DFT results

When Mo1 O4 Zr1 (C2/m, no. 12) (T/K = 600) is calculated with r2SCAN+U, the phonon frequency below which 50% of the heat is carried for a grain size of 100 nm is 121 cm^-1 and the phonon frequency below which 90% of the heat is carried for a grain size of 100 nm is 294 cm^-1.
We ran r2SCAN on Ga1 Ir2 Nb2 Sb1 (I-42d, no. 122) (T/K = 300) and found that its phonon frequency below which 50% of the heat is carried for a grain size of 100 nm is 89 cm^-1 and its phonon frequency below which 90% of the heat is carried for a grain size of 100 nm is 167 cm^-1.
We ran r2SCAN on O6 Pb1 Sr2 Zr1 (P21/c, no. 14) (T/K = 300) and found that its phonon frequency below which 50% of the heat is carried for a grain size of 100 nm is 67 cm^-1 and its phonon frequency below which 90% of the heat is carried for a grain size of 100 nm is 265 cm^-1.
When Ni1 O6 Te1 Ti1 (P-31c, no. 163) (T/K = 600) is calculated with r2SCAN+U, the phonon frequency below which 50% of the heat is carried for a grain size of 100 nm is 87 cm^-1 and the phonon frequency below which 90% of the heat is carried for a grain size of 100 nm is 281 cm^-1.
When Au2 Ba1 S1 Se3 Sn1 (P1, no. 1) (T/K = 300) is calculated with r2SCAN+rVV10, the phonon frequency below which 50% of the heat is carried for a grain size of 100 nm is 27 cm^-1 and the phonon frequency below which 90% of the heat is carried for a grain size of 100 nm is 71 cm^-1.
We ran r2SCAN+rVV10 on NaSrP (P-62m) (at 300 K) and found that its phonon frequency below which 50% of the heat is carried for a grain size of 100 nm is 67 cm^-1 and its phonon frequency below which 90% of the heat is carried for a grain size of 100 nm is 174 cm^-1.
When Ir1 Sb2 (P21/c, no. 14) (T/K = 300) is calculated with r2SCAN, the phonon frequency below which 50% of the heat is carried for a grain size of 100 nm is 78 cm^-1 and the phonon frequency below which 90% of the heat is carried for a grain size of 100 nm is 141 cm^-1.
When Ca1 F8 Mg2 Zn1 (Cmmm, no. 65) (T/K = 300) is calculated with r2SCAN, the phonon frequency below which 50% of the heat is carried for a grain size of 100 nm is 102 cm^-1 and the phonon frequency below which 90% of the heat is carried for a grain size of 100 nm is 268 cm^-1.
We ran r2SCAN on InSbS4 (Imma) (at 600 K) and found that its phonon frequency below which 50% of the heat is carried for a grain size of 100 nm is 46 cm^-1 and its phonon frequency below which 90% of the heat is carried for a grain size of 100 nm is 144 cm^-1.
When O8 V3 Zn1 (Iba2, no. 45) (T/K = 600) is calculated with r2SCAN+U, the phonon frequency below which 50% of the heat is carried for a grain size of 100 nm is 54 cm^-1 and the phonon frequency below which 90% of the heat is carried for a grain size of 100 nm is 341 cm^-1.
We ran r2SCAN on B1 O20 P5 Sr6 (I-4c2, no. 120) (T/K = 300) and found that its phonon frequency below which 50% of the heat is carried for a grain size of 100 nm is 50 cm^-1 and its phonon frequency below which 90% of the heat is carried for a grain size of 100 nm is 409 cm^-1.
When Ag2In2GeO6 (C2/m) (at 300 K) is calculated with r2SCAN, the phonon frequency below which 50% of the heat is carried for a grain size of 100 nm is 106 cm^-1 and the phonon frequency below which 90% of the heat is carried for a grain size of 100 nm is 209 cm^-1.
When MgBeSe2 (Cm) (at 600 K) is calculated with r2SCAN, the phonon frequency below which 50% of the heat is carried for a grain size of 100 nm is 75 cm^-1 and the phonon frequency below which 90% of the heat is carried for a grain size of 100 nm is 148 cm^-1.
When C6 Ca3 Fe1 Mg2 O18 (P-1, no. 2) (T/K = 600) is calculated with r2SCAN+U, the phonon frequency below which 50% of the heat is carried for a grain size of 100 nm is 81 cm^-1 and the phonon frequency below which 90% of the heat is carried for a grain size of 100 nm is 211 cm^-1.
When Al2Te5 (I4/m) (at 600 K) is calculated with r2SCAN+rVV10, the phonon frequency below which 50% of the heat is carried for a grain size of 100 nm is 39 cm^-1 and the phonon frequency below which 90% of the heat is carried for a grain size of 100 nm is 112 cm^-1.
We ran r2SCAN+U on Co1 F6 Mn1 Ni1 (P42nm, no. 102) (T/K = 300) and found that its phonon frequency below which 50% of the heat is carried for a grain size of 100 nm is 91 cm^-1 and its phonon frequency below which 90% of the heat is carried for a grain size of 100 nm is 214 cm^-1.
When Al1 Ba2 Sc1 Se5 (Cmc21, no. 36) (T/K = 300) is calculated with r2SCAN+rVV10, the phonon frequency below which 50% of the heat is carried for a grain size of 100 nm is 49 cm^-1 and the phonon frequency below which 90% of the heat is carried for a grain size of 100 nm is 139 cm^-1.
We ran r2SCAN on F6 O4 Pb1 Zr3 (Fm-3m, no. 225) (T/K = 600) and found that its phonon frequency below which 50% of the heat is carried for a grain size of 100 nm is 114 cm^-1 and its phonon frequency below which 90% of the heat is carried for a grain size of 100 nm is 300 cm^-1.
When Ca1 Se3 Sr2 (P-3m1, no. 164) (T/K = 300) is calculated with r2SCAN+rVV10, the phonon frequency below which 50% of the heat is carried for a grain size of 100 nm is 84 cm^-1 and the phonon frequency below which 90% of the heat is carried for a grain size of 100 nm is 132 cm^-1.
When Se5 Sr6 Te1 (C2/m, no. 12) (T/K = 300) is calculated with r2SCAN+rVV10, the phonon frequency below which 50% of the heat is carried for a grain size of 100 nm is 70 cm^-1 and the phonon frequency below which 90% of the heat is carried for a grain size of 100 nm is 116 cm^-1.
We ran r2SCAN+rVV10 on ordered Hg0.2Cd0.8S (R3m, no. 160) (T/K = 300) and found that its phonon frequency below which 50% of the heat is carried for a grain size of 100 nm is 55 cm^-1 and its phonon frequency below which 90% of the heat is carried for a grain size of 100 nm is 121 cm^-1.
We ran r2SCAN on Cu2 Fe1 Se4 Si1 (I-42m, no. 121) (T/K = 300) and found that its phonon frequency below which 50% of the heat is carried for a grain size of 100 nm is 48 cm^-1 and its phonon frequency below which 90% of the heat is carried for a grain size of 100 nm is 109 cm^-1.
When triclinic La2W2O9 (T/K = 600) is calculated with r2SCAN, the phonon frequency below which 50% of the heat is carried for a grain size of 100 nm is 58 cm^-1 and the phonon frequency below which 90% of the heat is carried for a grain size of 100 nm is 427 cm^-1.
When Ba1 Cu2 O4 (I41/a, no. 88) (T/K = 300) is calculated with r2SCAN, the phonon frequency below which 50% of the heat is carried for a grain size of 100 nm is 66 cm^-1 and the phonon frequency below which 90% of the heat is carried for a grain size of 100 nm is 204 cm^-1.
When MoTeO6 (R-3) (at 300 K) is calculated with r2SCAN, the phonon frequency below which 50% of the heat is carried for a grain size of 100 nm is 109 cm^-1 and the phonon frequency below which 90% of the heat is carried for a grain size of 100 nm is 217 cm^-1.
When B6 Ba7 O18 Sn1 (R-3, no. 148) (T/K = 600) is calculated with r2SCAN, the phonon frequency below which 50% of the heat is carried for a grain size of 100 nm is 39 cm^-1 and the phonon frequency below which 90% of the heat is carried for a grain size of 100 nm is 143 cm^-1.
We ran r2SCAN on Ca1 F6 Mg2 (C2/m, no. 12) (T/K = 300) and found that its phonon frequency below which 50% of the heat is carried for a grain size of 100 nm is 98 cm^-1 and its phonon frequency below which 90% of the heat is carried for a grain size of 100 nm is 331 cm^-1.
We ran r2SCAN on EuPS3 (P21/c) (at 300 K) and found that its phonon frequency below which 50% of the heat is carried for a grain size of 100 nm is 35 cm^-1 and its phonon frequency below which 90% of the heat is carried for a grain size of 100 nm is 65 cm^-1.
When Ge1 S1 (P63mc, no. 186) (T/K = 300) is calculated with r2SCAN+rVV10, the phonon frequency below which 50% of the heat is carried for a grain size of 100 nm is 73 cm^-1 and the phonon frequency below which 90% of the heat is carried for a grain size of 100 nm is 117 cm^-1.
When Mn1 O6 Sr1 Te1 (P312, no. 149) (T/K = 300) is calculated with r2SCAN+U, the phonon frequency below which 50% of the heat is carried for a grain size of 100 nm is 90 cm^-1 and the phonon frequency below which 90% of the heat is carried for a grain size of 100 nm is 304 cm^-1.
When crednerite CuMnO2 (T/K = 600) is calculated with r2SCAN+U, the phonon frequency below which 50% of the heat is carried for a grain size of 100 nm is 125 cm^-1 and the phonon frequency below which 90% of the heat is carried for a grain size of 100 nm is 333 cm^-1.
When As1 Ge1 P1 Zn1 (Cc, no. 9) (T/K = 300) is calculated with r2SCAN, the phonon frequency below which 50% of the heat is carried for a grain size of 100 nm is 72 cm^-1 and the phonon frequency below which 90% of the heat is carried for a grain size of 100 nm is 154 cm^-1.